First-principles data

CaCu₃Ni₄O₁₂ (calcium copper nickel oxide) (#204) was studied in r²SCAN+U, where its energy above hull equals 54 meV/atom, its states at Fermi level equals 0.19 per eV per atom, its unenhanced Sommerfeld coefficient equals 8.8 mJ/(mol K²) and its density equals 5.94 g/cm³.
Within PBEsol+DMFT, Ti2O3 (C2/m) is found to have an electronic heat capacity coefficient γ of 7.730 mJ/(mol K²).
amorphous Zr-B-Ta alloy (26 at.% B and 14 at.% Ta, balance Zr) was studied in DFT-r2SCAN (remark: a learned potential made the glass), where its vibrational entropy at 300 K equals 3.70 k_B per atom and its zero-point energy equals 43.3 meV/atom.
Y₄SnN₃ (yttrium tin nitride) (#194) was studied in DFT-r2SCAN, where its energy above hull equals 35 meV/atom, its cohesive energy equals 5.91 eV/atom, its states at Fermi level equals 0.16 per eV per atom, its unenhanced Sommerfeld coefficient equals 3.04 mJ/(mol K²), its density equals 6.08 g/cm³ and its formation energy with spin-orbit coupling equals -1.648 eV/atom.
Within DFT-r2SCAN, CsCl-type RuV is found to have an energy above hull of 17 meV/atom, a cohesive energy of 5.80 eV/atom, a states at Fermi level of 0.97 per eV per atom, an unenhanced Sommerfeld coefficient of 4.60 mJ/(mol K²) and a density of 9.38 g/cm³.
Within DFT-r2SCAN, Sc₂Zn₁₆Sn intermetallic (#160) is found to have an energy above hull of 28 meV/atom, a cohesive energy of 2.02 eV/atom, a states at Fermi level of 0.24 per eV per atom, an unenhanced Sommerfeld coefficient of 10.6 mJ/(mol K²), a density of 7.08 g/cm³ and a formation energy with spin-orbit coupling of -0.181 eV/atom.
Within DFT-r2SCAN, Y₃RuPt₂ intermetallic (#65) is found to have an energy above hull of 37 meV/atom, a cohesive energy of 5.98 eV/atom, a states at Fermi level of 0.49 per eV per atom, an unenhanced Sommerfeld coefficient of 6.90 mJ/(mol K²), a density of 10.21 g/cm³ and a formation energy with spin-orbit coupling of -0.954 eV/atom.
A (0001) film of Mg6Ir2Rh (about 8 Å thick (on the ordered crystal's own axes)) was studied in PBEsol+DMFT, where its electronic heat capacity coefficient γ equals 10.404 mJ/(mol K²).
Within r²SCAN+rVV10, a-PTe₃Se₆ (remark: a learned potential made the glass) is found to have a vibrational entropy at 300 K of 5.39 k_B per atom and a zero-point energy of 24.6 meV/atom.
Ti2CrSi2 (P4/mbm) was studied in DFT-r2SCAN, where its energy above hull equals 46 meV/atom, its cohesive energy equals 5.05 eV/atom, its states at Fermi level equals 0.44 per eV per atom, its unenhanced Sommerfeld coefficient equals 5.20 mJ/(mol K²) and its density equals 4.75 g/cm³.
amorphous zirconium hafnium lanthanum oxide (Hf/(Zr+Hf+La) = 0.27, La/(Zr+Hf+La) = 0.23) was studied in r²SCAN+rVV10 (remark: a learned potential made the glass), where its vibrational entropy at 300 K equals 2.53 k_B per atom and its zero-point energy equals 63.5 meV/atom.
Ba₂Bi₂S₅ (barium bismuth sulfide) (#12) was studied in r²SCAN+rVV10, where its isochoric heat capacity (50 K) equals 93.6 J/(mol K), its isochoric heat capacity (100 K) equals 162.0 J/(mol K), its isochoric heat capacity (200 K) equals 204.3 J/(mol K), its isochoric heat capacity (298 K) equals 215.1 J/(mol K), its isochoric heat capacity (600 K) equals 222.3 J/(mol K) and its isochoric heat capacity (1000 K) equals 223.2 J/(mol K).